Computed values

[DFT (r2SCAN)] Sc15Ru20In4Ga (I4/m, No. 87): average volume per atom = 16 A^3/atom
[DFT (PBEsol)] ZrSi2CGe2 (Imm2), +1.5% biaxial strain in the (100) plane: average volume per atom = 19 A^3/atom